Formula; Space group; Case; Functional; Result; measured
AgSH; Aem2; -; r2SCAN+rVV10; "entropy of lattice vibrations at 50 K 21.0 J/(mol K); entropy of lattice vibrations at 100 K 41.7 J/(mol K); entropy of lattice vibrations at 200 K 71.1 J/(mol K); entropy of lattice vibrations at 298 K 92.4 J/(mol K); entropy of lattice vibrations at 600 K 134.7 J/(mol K); entropy of lattice vibrations at 1000 K 168.6 J/(mol K)"; -
Sc4NTe3; Cmmm, orthorhombic; -; DFT (r2SCAN); "ΔE_hull 236 meV per atom; cohesive energy 4.78 eV atom⁻¹; D(EF) 0.59 per eV per atom; band value of the electronic specific heat coefficient 11.20 mJ/(mol K²); density ρ 5.49 g/cm3; E_form (SOC) -1.308 eV atom⁻¹"; -
rubidium gold selenide RbAu3Se2; P-3m1, trigonal; -; r2SCAN+rVV10; "heat capacity at constant volume (50 K) 90.6 J/(mol K); heat capacity at constant volume (100 K) 122.4 J/(mol K); heat capacity at constant volume (200 K) 141.0 J/(mol K); heat capacity at constant volume (298 K) 145.2 J/(mol K); heat capacity at constant volume (600 K) 148.8 J/(mol K); heat capacity at constant volume (1000 K) 149.4 J/(mol K)"; -
Nb2MoGa2; P4/mbm; (101) surface, 7.8 Å film; PBEsol+DMFT; electronic specific heat coefficient Cel/T 6.130 mJ/(mol K²); -
Ta2Pt; Fmmm; -; DFT (r2SCAN); "ΔE_hull 70 meV per atom; cohesive energy 7.66 eV atom⁻¹; D(EF) 0.87 per eV per atom; band value of the electronic specific heat coefficient 6.18 mJ/(mol K²); density ρ 18.28 g/cm3; E_form (SOC) -0.465 eV atom⁻¹"; -
Y2RhSn2 intermetallic; C2/m, monoclinic; -; DFT (r2SCAN); "ΔE_hull 0.0 meV per atom; cohesive energy 4.95 eV atom⁻¹; D(EF) 0.47 per eV per atom; band value of the electronic specific heat coefficient 5.55 mJ/(mol K²); density ρ 7.15 g/cm3; E_form (SOC) -0.912 eV atom⁻¹"; -
lead zirconium oxide PbZr3O8; I-42m, tetragonal; -; DFT (r2SCAN); "heat capacity at constant volume (50 K) 37 J/(mol K); heat capacity at constant volume (100 K) 98 J/(mol K); heat capacity at constant volume (200 K) 185 J/(mol K); heat capacity at constant volume (298 K) 232 J/(mol K); heat capacity at constant volume (600 K) 278 J/(mol K); heat capacity at constant volume (1000 K) 292 J/(mol K)"; -
barium lanthanum germanide BaLaGe; P4/nmm, tetragonal; -; DFT (r2SCAN); "ΔE_hull 67 meV per atom; cohesive energy 3.94 eV atom⁻¹; D(EF) 0.38 per eV per atom; band value of the electronic specific heat coefficient 2.73 mJ/(mol K²); density ρ 5.46 g/cm3"; -
Co2Al9; P21/c; -; r2SCAN+DMFT at 600 K with a fixed double counting; "smaller of the magnetic-ion shares of the valence and conduction band edge states in DMFT, taken as 0 when no gap exists or a wide band sets it 0.00 %; electronic heat capacity coefficient by DMFT 7 mJ/(mol K²)"; -
Fe4Pd2Pt3; C2/m; -; DFT (r2SCAN); "ΔE_hull 31 meV per atom; cohesive energy 5.13 eV atom⁻¹; D(EF) 0.65 per eV per atom; band value of the electronic specific heat coefficient 13.86 mJ/(mol K²); density ρ 13.41 g/cm3; E_form (SOC) -0.240 eV atom⁻¹"; -
Cr6N2AsP; I-42m, tetragonal; -; PBEsol+DMFT; electronic specific heat coefficient Cel/T 37.80 mJ/(mol K²); -
La12Y3In intermetallic; P4/mmm, tetragonal; -; DFT (r2SCAN); "ΔE_hull 5 meV per atom; cohesive energy 3.96 eV atom⁻¹; D(EF) 0.83 per eV per atom; band value of the electronic specific heat coefficient 31.2 mJ/(mol K²); density ρ 5.82 g/cm3"; -
MnFeAl intermetallic; I4mm, tetragonal; (1 1 0) facet, 9.4-Å-thick slab; PBEsol+DMFT; electronic specific heat coefficient Cel/T 30.30 mJ/(mol K²); -
Ti2PtSi2; P4/mbm; -; PBEsol+DMFT; electronic specific heat coefficient Cel/T 10.200 mJ/(mol K²); -
PuMg2Bi2 intermetallic; P-3m1, trigonal; -; r2SCAN+rVV10; "ΔE_hull 0.0 meV per atom; cohesive energy 2.98 eV atom⁻¹; D(EF) 0.37 per eV per atom; band value of the electronic specific heat coefficient 4.30 mJ/(mol K²); density ρ 7.91 g/cm3; E_form (SOC) -0.425 eV atom⁻¹"; -
AlB2-type chromium diboride (CrB2); -; -; PBEsol+DMFT; electronic specific heat coefficient Cel/T 13.320 mJ/(mol K²); Sommerfeld coefficient 13.59 mJ/(mol K²)
NaSm3GeS7; P6_3, hexagonal; -; DFT (r2SCAN); "entropy of lattice vibrations at 50 K 34 J/(mol K); entropy of lattice vibrations at 100 K 113 J/(mol K); entropy of lattice vibrations at 200 K 257 J/(mol K); entropy of lattice vibrations at 298 K 361 J/(mol K); entropy of lattice vibrations at 600 K 560 J/(mol K); entropy of lattice vibrations at 1000 K 710 J/(mol K)"; -
cerium promethium samarium nitride Ce3Pm4SmN8; R-3m, rhombohedral; -; DFT (r2SCAN); "ΔE_hull 0.0 meV per atom; D(EF) 0.46 per eV per atom; band value of the electronic specific heat coefficient 17.3 mJ/(mol K²); density ρ 8.00 g/cm3; μ_tot (excl. Pm 4f and Sm 4f moments) 0.00 μB per formula unit"; -
zirconium platinum silicide ZrPt5Si; P4/mmm, tetragonal; -; DFT (r2SCAN); "ΔE_hull 0.0 meV per atom; cohesive energy 6.55 eV atom⁻¹; D(EF) 0.18 per eV per atom; band value of the electronic specific heat coefficient 2.94 mJ/(mol K²); density ρ 16.32 g/cm3; E_form (SOC) -0.973 eV atom⁻¹"; -
NiAu3In8; Pm-3m; -; DFT (r2SCAN); "mean coefficient of linear thermal expansion at T = 300 K 16.73 ppm/K; thermodynamic Grüneisen parameter γth at 300 K 2.109; Cp at 300 K 304.3 J/(mol K); third-law entropy at 298.15 K 536.2 J/(mol K)"; -
rubidium lutetium scandium sulfide Rb2LuScS4; P-3m1, trigonal; -; r2SCAN+rVV10; "entropy of lattice vibrations at 50 K 29.6 J/(mol K); entropy of lattice vibrations at 100 K 91.2 J/(mol K); entropy of lattice vibrations at 200 K 194.4 J/(mol K); entropy of lattice vibrations at 298 K 266.4 J/(mol K); entropy of lattice vibrations at 600 K 400.8 J/(mol K); entropy of lattice vibrations at 1000 K 501.6 J/(mol K)"; -
Co2Pt3NiCu2 intermetallic; P-1, triclinic; -; PBEsol+DMFT; electronic specific heat coefficient Cel/T 162.64 mJ/(mol K²); -
Sc3Pd5Zn; P63/mcm; -; DFT (r2SCAN); "ΔE_hull 54 meV per atom; cohesive energy 4.61 eV atom⁻¹; D(EF) 0.48 per eV per atom; band value of the electronic specific heat coefficient 10.17 mJ/(mol K²); density ρ 8.13 g/cm3"; -
CdSnGeAsP; P1, triclinic; -; DFT (r2SCAN); "ΔE_hull 99 meV per atom; cohesive energy 2.95 eV atom⁻¹; D(EF) 0.04 per eV per atom; band value of the electronic specific heat coefficient 0.40 mJ/(mol K²); density ρ 5.63 g/cm3; E_form (SOC) -0.052 eV atom⁻¹"; -
titanium palladium antimonide TiPd12Sb3; P4/mmm, tetragonal; -; DFT (r2SCAN); "ΔE_hull 58 meV per atom; cohesive energy 4.27 eV atom⁻¹; D(EF) 0.65 per eV per atom; band value of the electronic specific heat coefficient 24.6 mJ/(mol K²); density ρ 11.04 g/cm3; E_form (SOC) -0.423 eV atom⁻¹"; -
zinc molybdenum oxide ZnMo2O4; Fd-3m, cubic; -; r2SCAN+U; "entropy of lattice vibrations at 50 K 7.7 J/(mol K); entropy of lattice vibrations at 100 K 30.8 J/(mol K); entropy of lattice vibrations at 200 K 84.7 J/(mol K); entropy of lattice vibrations at 298 K 133.0 J/(mol K); entropy of lattice vibrations at 600 K 238.7 J/(mol K); entropy of lattice vibrations at 1000 K 323.4 J/(mol K)"; -
BaSrIrO4; I4mm; -; DFT (r2SCAN); "ΔE_hull 59 meV per atom; cohesive energy 5.33 eV atom⁻¹; D(EF) 0.31 per eV per atom; band value of the electronic specific heat coefficient 5.18 mJ/(mol K²); density ρ 7.82 g/cm3; E_form (SOC) -2.166 eV atom⁻¹"; -
DyAs; Fm-3m; -; DFT (r2SCAN); "ΔE_hull 0.0 meV per atom; D(EF) 0.08 per eV per atom; band value of the electronic specific heat coefficient 0.38 mJ/(mol K²); density ρ 8.07 g/cm3"; -
ScPdAu6; C2/m; -; DFT (r2SCAN); "ΔE_hull 30 meV per atom; cohesive energy 3.96 eV atom⁻¹; D(EF) 0.37 per eV per atom; band value of the electronic specific heat coefficient 7.04 mJ/(mol K²); density ρ 15.94 g/cm3; E_form (SOC) -0.391 eV atom⁻¹"; -
LaRh2Zn3 intermetallic; P6/mmm, hexagonal; -; PBEsol+DMFT; electronic specific heat coefficient Cel/T 7.812 mJ/(mol K²); -
zirconium cobalt germanide Zr3CoGe2; Pnma, orthorhombic; -; DFT (r2SCAN); "ΔE_hull 29 meV per atom; cohesive energy 5.66 eV atom⁻¹; D(EF) 0.53 per eV per atom; band value of the electronic specific heat coefficient 7.56 mJ/(mol K²); density ρ 7.21 g/cm3"; -
caesium bromide (CsBr); P6_3/mmc, hexagonal; P63/mmc before relaxation; DFT (PBEsol); "softest optical mode frequency at q = 0 (negative if unstable) 47.39 1/cm; mean coefficient of linear thermal expansion at T = 300 K 39.76 ppm/K; basal-plane linear expansion coefficient α⊥ at 300 K 38.73 ppm/K; αc at 300 K 41.81 ppm/K; thermodynamic Grüneisen parameter γth at 300 K 1.638; Cp at 300 K 52.42 J/(mol K)"; "CsBr (CsCl structure, Pm-3m): heat capacity 51.8 J/(mol K) (300 K); CsBr (Pm-3m): linear thermal expansion coefficient 47.9 10⁻⁶/K (293 to 323 K), linear thermal expansion coefficient 46.8 10⁻⁶/K (293 K), linear thermal expansion coefficient 47.1 10⁻⁶/K (283 K), Grüneisen parameter 1.93 (expansion)"